{"compound": "ordered HgS0.2Se0.2Te0.6", "space_group": "R3m, no. 160", "method": "HSE06", "calculated VBM–CBM gap [eV]": 0.00}
{"compound": "Cs2Hg3S4", "space_group": "Ibam, no. 72", "system": "using the r2SCAN-rVV10 relaxed structure", "method": "DD-RSH-CAM with spin-orbit coupling", "calculated minimum direct energy gap [eV]": 3.55, "measured": "band gap = 2.81 eV (direct)"}
{"compound": "Zn3GaAl3", "space_group": "P63/m, no. 176", "method": "r²SCAN", "heat of formation [eV per atom]": 0.10}
{"compound": "Ca3Ga2O6", "space_group": "I4/mmm, no. 139", "system": "at a pressure of 3 GPa", "method": "r²SCAN+D3(BJ)-ATM", "lowest optical-branch frequency at the BZ center (negative for an imaginary mode) [cm^-1]": 97.25, "mean high-frequency relative permittivity": 3.707, "isotropically averaged refractive index n(λ → ∞)": 1.925, "birefringence n∥ − n⊥ relative to the optic axis": -0.038}
{"compound": "BaSc2Te4", "space_group": "Cmcm, no. 63", "method": "r²SCAN+rVV10", "5p orbital population per Te atom (occupied states)": 4.9, "occupied Te 5p band center relative to the valence band maximum [eV]": -2.31}
{"compound": "FeGa2Si", "space_group": "P63/mmc, no. 194", "method": "PBEsol", "V/N [Å^3/atom]": 13.4}
{"compound": "LaTbS3", "space_group": "Pnma, no. 62", "method": "r²SCAN", "electron effective mass [mₑ]": 0.47}
{"compound": "MgZrN2", "space_group": "I41/amd, no. 141", "system": "electrons in the conduction band", "method": "HSE06 + spin-orbit coupling", "absolute Seebeck coefficient S(T = 900 K) at doping level N = 1e+18 cm⁻³ [μV/K]": -512, "absolute Seebeck coefficient S(T = 900 K) at doping level N = 1e+19 cm⁻³ [μV/K]": -316, "absolute Seebeck coefficient S(T = 900 K) at doping level N = 1e+20 cm⁻³ [μV/K]": -139}
{"compound": "Hg0.0625Cd0.8125Mg0.125Se/MgTe on CdS0.375Te0.625(001)", "method": "HSE06 + spin-orbit coupling", "Ec(MgTe) - Ec(Hg0.0625Cd0.8125Mg0.125Se) [eV]": 1.75, "Ev(Hg0.0625Cd0.8125Mg0.125Se) - Ev(MgTe) [eV]": -0.0724, "calculated band gap of Hg0.0625Cd0.8125Mg0.125Se [eV]": 1.33, "calculated band gap of MgTe [eV]": 3.01}
{"compound": "ScHfRuRh", "space_group": "F-43m, no. 216", "method": "r²SCAN", "magnetic moment per atom [μB per atom]": 0.00}
{"compound": "NaCl-type LiI(100) covered by hexagonal BeO(10-10)", "method": "r²SCAN+rVV10", "W_sep [J m-2]": 0.65, "shortest interatomic distance across the interface [Å]": 2.05, "interface dipole potential step ΔV [eV]": -0.47}
{"compound": "AlB2-type LuB2", "system": "structure relaxed at the r²SCAN level", "method": "RPA", "heat of formation [eV per atom]": -0.64}
{"compound": "BaSr2InN", "space_group": "P4/mmm, no. 123", "method": "r²SCAN+rVV10", "Sr quadrupolar coupling constant CQ (absolute value) [MHz]": 157, "frequency of the uppermost Sr NQR line [MHz]": 26.1, "Vzz at the In nucleus [×10²¹ V/m²]": -11.2, "asymmetry parameter of the electric field gradient at In": 0.90, "In quadrupolar coupling constant CQ (absolute value) [MHz]": 208, "frequency of the uppermost In NQR line [MHz]": 32.3}
{"compound": "Ca3PtAg2", "space_group": "Cmmm, no. 65", "method": "r²SCAN", "5d orbital population per Pt atom (occupied states)": 9.5, "centroid of the occupied Pt 5d PDOS (EF = 0) [eV]": -2.93, "4d orbital population per Ag atom (occupied states)": 9.9, "centroid of the occupied Ag 4d PDOS (EF = 0) [eV]": -5.15}
{"compound": "ordered Sc0.5Al0.5N", "space_group": "Pmc21, no. 26", "method": "r²SCAN", "powder d_eff [pm/V]": 5.58, "maximum SHG coefficient d for parallel pump and harmonic polarizations [pm/V]": 6.92, "Miller δ [pm/V]": 0.067}
{"compound": "SiC", "space_group": "P3m1", "method": "r²SCAN shifted to the HSE06 gap", "energy at which direct absorption first reaches 1 per micrometre [eV]": 4.48, "calculated absorption edge offset above Eg [eV]": 1.85, "energy at which direct absorption first reaches 10 per micrometre [eV]": 5.69, "α_dir(589 nm) [per μm]": 0.00, "maximum theoretical PV efficiency for a 0.5-micrometer-thick absorber (direct absorption only) [%]": 0.0}
{"compound": "ZnMnSe2", "space_group": "I-42d, no. 122", "method": "r²SCAN", "calculated minimum direct energy gap [eV]": 2.37}
{"compound": "CuInS2", "space_group": "Pna21, no. 33", "system": "electrons in the conduction band", "method": "r²SCAN + spin-orbit coupling", "remark": "The undoped crystal's own electrons and holes change the coefficient by 10 μV/K or more up to 10¹⁸ per cm³ at 600 K and up to 10¹⁹ at 900 K, and the second set's often at heavier doping and lower temperature too. Those values hang on the gap, and on giving electrons and holes the same relaxation time. r2SCAN usually makes a gap too narrow. HSE06 gives these bands a gap of 1.21 eV", "absolute Seebeck coefficient S(T = 600 K) at doping level N = 1e+18 cm⁻³ [μV/K]": -266, "absolute Seebeck coefficient S(T = 600 K) at doping level N = 1e+19 cm⁻³ [μV/K]": -133, "absolute Seebeck coefficient S(T = 600 K) at doping level N = 1e+20 cm⁻³ [μV/K]": -49}
{"compound": "cubic AlN", "space_group": "F-43m, no. 216", "system": "substitutional Mg on the Al site (Mg_Al), growth conditions giving the lowest defect formation energy", "method": "r²SCAN with HSE06 band edges", "remark": "further charges may be stable", "midgap formation energy [eV]": 1.31}
{"compound": "tungstenite (WS2)", "space_group": "P63/mmc, no. 194", "system": "Si interstitial (Si_i), growth conditions giving the lowest defect formation energy", "method": "r²SCAN+rVV10 with HSE06 band edges", "ΔEf(q = +2) with the Fermi energy at the VBM [eV]": 2.67, "ΔEf(q = +1) with the Fermi energy at the VBM [eV]": 3.49, "ΔEf(q = -1) with the Fermi energy at the VBM [eV]": 5.79, "ΔEf(q = -2) with the Fermi energy at the VBM [eV]": 6.63}
{"compound": "Mg10Ir19B16", "space_group": "I-43m, no. 217", "method": "r²SCAN", "modulus of rigidity [GPa]": 69.3, "modulus of elasticity in tension [GPa]": 188, "Poisson's ratio": 0.35, "mass per unit volume [g/cm³]": 11.4, "bulk modulus under hydrostatic loading [GPa]": 213, "universal anisotropy": 0.18}
{"compound": "Ta3NbRe2", "space_group": "P4/mmm", "method": "r²SCAN", "electronic density of states near the Fermi level (within about 0.2 eV) [states/eV per atom]": 0.403}
{"compound": "monoclinic Ga2O3", "system": "O–O defect pair (O_i–O_i)", "method": "PBE0", "remark": "O_i–O_i(-4) may not be converged", "(4-/2-) CTL above the VBM [eV]": 4.27}
{"compound": "RbErMgBr6", "space_group": "P312, no. 149", "system": "gap: HSE06, wavelength: 589, thickness: 500", "method": "r²SCAN+rVV10", "remark": "4f levels left out", "calculated EP at the smallest direct gap [eV]": 4.68}
{"compound": "LiSbPo2", "space_group": "C2/c, no. 15", "method": "r²SCAN+rVV10", "real part ε1 of the complex permittivity for 633 nm light": 1.1, "imaginary permittivity ε″ at 633 nm": 36}
{"compound": "C9H12O4", "space_group": "P1, no. 1", "method": "r²SCAN+rVV10", "electron effective mass [mₑ]": 4.90}
{"compound": "MoIr", "space_group": "P4/mmm, no. 123", "method": "vdW-DF2", "remark": "without LO-TO splitting", "top zone-centre optical mode [cm^-1]": 143}
{"compound": "Rb3MnS3", "space_group": "P21/c, no. 14", "method": "r²SCAN+rVV10", "V/N [Å^3/atom]": 29.9}
{"compound": "CaMgGa", "space_group": "Pmmn", "method": "r²SCAN", "R at λ = 450 nm [%]": 58, "R at λ = 550 nm [%]": 72, "R at λ = 633 nm [%]": 68, "R at λ = 650 nm [%]": 66}
{"compound": "hexagonal Laves phase YOs2", "method": "r²SCAN", "Fermi-level density of states g(EF) in the presence of SOC [per eV per atom]": 0.98, "SOC-corrected cohesive energy [eV per atom]": 6.91}
{"compound": "MgIrIn4", "space_group": "I4/mcm", "system": "(100) surface", "method": "r²SCAN", "remark": "on (100), next to Ir", "r2SCAN activation energy for dissociation of adsorbed CH4 [eV]": 1.56, "ΔE‡_diss from CH4(g) (r²SCAN) [eV]": 1.455, "transition-state energy ETS for dissociative adsorption of CH4 (r²SCAN) [eV]": 1.45}
{"compound": "SrSi7N10", "space_group": "Pc, no. 7", "system": "Si vacancy (V_Si), under growth conditions most conducive to the defect, on the 2a site at (0.84, 0.4, 0.59)", "method": "r²SCAN with HSE06 band edges", "midgap formation energy [eV]": 5.85}